Calculations on Ge-Te-Se glass (28 at.% Te and 23 at.% Se, balance Ge) with r2SCAN+rVV10 (remark: a learned potential made the glass) yield a harmonic heat capacity (100 K) of 0.208 J/(g K), a harmonic heat capacity (150 K) of 0.241 J/(g K), a harmonic heat capacity (200 K) of 0.256 J/(g K), a harmonic heat capacity (250 K) of 0.264 J/(g K), a harmonic heat capacity (300 K) of 0.268 J/(g K) and a harmonic heat capacity (400 K) of 0.273 J/(g K).